Computed values

We ran PBEsol on Ge1 N4 Si1 Sn1 (Cm) and found that its volume of the conventional unit cell (Z = 4) is 292.4 Å³.